{"compound": "AuAlSb4O12", "space_group": "P2/m, monoclinic", "method": "PBE", "volume of the unit cell [Å³]": 224.1, "number of formula units Z": 1}
{"compound": "AgIn5S8", "space_group": "P-42m, tetragonal", "method": "PBEsol", "volume of the unit cell [Å³]": 347.9, "number of formula units Z": 1}
{"compound": "Ga5BN4As2", "space_group": "P3m1, trigonal", "method": "r2SCAN", "volume of the unit cell [Å³]": 161.9, "number of atoms in the cell": 12, "volume per atom [Å³]": 13.49}
{"compound": "tungsten tetrachloride", "space_group": "C2/m, monoclinic", "method": "r²SCAN-L", "volume of the unit cell (20 atoms) [Å³]": 489.2}
{"compound": "AuMg5", "space_group": "P-62m, hexagonal", "method": "MS-B86bl", "volume of the unit cell [Å³]": 121.9, "number of formula units Z": 1, "volume per atom [Å³]": 20.32}
{"compound": "FeB-type YPt", "method": "r²SCANh", "volume of the unit cell [Å³]": 176.0, "number of atoms in the cell": 8}
{"compound": "LaAg2Pt3", "space_group": "Cmmm, orthorhombic", "method": "BEEF-vdW", "volume of the unit cell (Z = 2) [Å³]": 245.4}
{"compound": "Gd2TaO5", "space_group": "P6_3/mmc, hexagonal", "method": "r2SCAN", "volume of the unit cell [Å³]": 247.2, "number of atoms in the cell": 16}
{"compound": "WMo", "space_group": "Imma", "method": "PET-OMat-S (machine-learned potential)", "volume of the unit cell [Å³]": 127.8, "number of atoms in the cell": 8}
{"compound": "Li2Ni3Ga", "space_group": "R-3m, rhombohedral", "method": "PBEsol", "volume of the unit cell (hexagonal axes) [Å³]": 227.5, "number of atoms in the cell": 18}
{"compound": "α-calcium hydride", "method": "PBE", "volume of the unit cell (12 atoms) [Å³]": 142.2}
{"compound": "SnP2N4", "space_group": "Pna2_1, orthorhombic", "method": "r²SCAN+rVV10", "volume of the unit cell (28 atoms) [Å³]": 356.7, "volume per atom [Å³]": 12.74}
{"compound": "TaRu3Si2", "space_group": "P4/mmm", "method": "HSE06", "volume of the unit cell (Z = 1) [Å³]": 79.63}
{"compound": "NaInSnO4", "space_group": "Pmc2_1, orthorhombic", "method": "HSE06", "volume of the unit cell (28 atoms) [Å³]": 343.8}
{"compound": "Cd2STe", "space_group": "R-3m", "method": "PET-OMat-S (machine-learned potential)", "volume of the unit cell (hexagonal axes) [Å³]": 297.1, "number of formula units Z": 3}
{"compound": "Cs4Li3MgSbTe3", "space_group": "C2/m", "method": "HSE06+D3", "volume of the unit cell [Å³]": 1563, "number of atoms in the cell": 48, "volume per atom [Å³]": 32.57}
{"compound": "Na2NiF4", "space_group": "Pbam, orthorhombic", "method": "r²SCAN+U", "volume of the unit cell [Å³]": 164.5, "number of formula units Z": 2, "volume per atom [Å³]": 11.75}
{"compound": "Cs3RbF4", "space_group": "Cmmm, orthorhombic", "method": "PBE", "volume of the unit cell [Å³]": 439.1, "number of formula units Z": 2}
{"compound": "Cr2Ti3Nb(PO4)6", "space_group": "P1, triclinic", "method": "r²SCAN+U", "volume of the unit cell [Å³]": 457.6, "number of formula units Z": 1, "volume per atom [Å³]": 12.71}
{"compound": "Sr5LaFeO8", "space_group": "I4mm, tetragonal", "method": "r²SCAN+U", "volume of the unit cell (30 atoms) [Å³]": 472.8}
{"compound": "PdPtSe2", "space_group": "P-4m2, tetragonal", "method": "r2SCAN", "volume of the unit cell (8 atoms) [Å³]": 174.2, "volume per atom [Å³]": 21.77}
{"compound": "LiAsI4", "space_group": "C2/m, monoclinic", "method": "PBE+D3(BJ)", "volume of the unit cell [Å³]": 387.3, "number of atoms in the cell": 12, "volume per atom [Å³]": 32.28}
{"compound": "TiPd2Te4Se2", "space_group": "P3m1, trigonal", "method": "PBE+D3(BJ)", "volume of the unit cell [Å³]": 207.0, "number of atoms in the cell": 9}
{"compound": "Zr5TaRu8AlGa", "space_group": "P2/m", "method": "PBEsol", "volume of the unit cell [Å³]": 253.4, "number of formula units Z": 1}
{"compound": "Zr2Ti", "space_group": "I4/mmm, tetragonal", "method": "PET-OMAD-S (machine-learned potential)", "volume of the unit cell [Å³]": 120.3, "number of formula units Z": 2, "volume per atom [Å³]": 20.05}
{"compound": "ScTaAl2As2", "space_group": "F222, orthorhombic", "method": "LDA", "volume of the unit cell [Å³]": 392.5, "number of atoms in the cell": 24}
{"compound": "cotunnite-type stannous chloride", "method": "SCAN", "volume of the unit cell [Å³]": 325.1, "number of atoms in the cell": 12}
{"compound": "PrAgAl3", "space_group": "I4mm, tetragonal", "method": "PBEsol+U", "remark": "doubtful: the cell isn't fully relaxed", "volume of the unit cell [Å³]": 200.5, "number of atoms in the cell": 10}
{"compound": "PbHfV2O8", "space_group": "P-3m1, trigonal", "method": "r2SCAN", "volume of the unit cell (Z = 1) [Å³]": 188.4}
{"compound": "wurtzite cadmium selenide", "space_group": "P6_3mc, hexagonal", "method": "PBE", "volume of the unit cell (4 atoms) [Å³]": 119.7}
{"compound": "Be2GeSiP4", "space_group": "I-4, tetragonal", "method": "r²SCAN+rVV10", "volume of the unit cell [Å³]": 271.5, "number of formula units Z": 2, "volume per atom [Å³]": 16.97}
{"compound": "Pd3Ge", "space_group": "Fm-3m, cubic", "method": "MS2", "volume of the unit cell (16 atoms) [Å³]": 232.0}